Calculated properties

At the r2SCAN level, hexagonal intermetallic Nb2CuZn3 (P63/mmc, #194) shows a unit cell volume of 173.4 Å³ and a number of atoms in the cell of 12. According to r2SCAN, orthorhombic cobalt nickel silicide (CoNi2Si6) (Immm, #71) has a cell volume (Z = 2) of 228.6 Å³.